Computed values

## MoO(OH) (space group P21/m)
r²SCAN+U+rVV10 results
exfoliation energy (E_exf): 79.1 meV/Å^2
energy per atom required to isolate a layer from the bulk: 181 meV/atom
E_exf (unrelaxed layer): 102.0 meV/Å^2
ionisation energy I of the free-standing layer: 4.23 eV

## NiMnTe2 (space group P21/c)
r²SCAN+rVV10 results
exfoliation energy (E_exf): 23.5 meV/Å^2
energy per atom required to isolate a layer from the bulk: 74 meV/atom
single-layer electronic density of states at the Fermi energy: 0.38 per eV per atom
single-layer work function Φ: 4.64 eV
M_tot (monolayer): 3.12 μB per formula unit

## NaNpCl6 (space group C2/m)
r²SCAN+rVV10 results
exfoliation energy (E_exf): 12.0 meV/Å^2
energy per atom required to isolate a layer from the bulk: 63 meV/atom
ionisation energy I of the free-standing layer: 7.41 eV

## NiPtBi4 (space group P2/m)
r²SCAN+rVV10 results
exfoliation energy (E_exf): 47.4 meV/Å^2
energy per atom required to isolate a layer from the bulk: 223 meV/atom
single-layer electronic density of states at the Fermi energy: 0.56 per eV per atom
single-layer work function Φ: 4.02 eV
monolayer thickness t (top to bottom atomic plane): 2.60 angstrom